{"formula": "SSbTeTl", "sg": "Pmm2", "xc": "rVV10", "unit cell volume (Z = 3) [Å³]": 361.2}